Simulation summary

* Na2CdZn3AlGaTe8 in P1: MACE-MPA-0 (machine-learned potential) bulk modulus 30 GPa
* Ta3B2(110)/Cu(111) interface, lattice match 3: r2SCAN+rVV10 work of separation 4.11 J/m², shortest distance across 2.54 Å, contact potential -0.00562 eV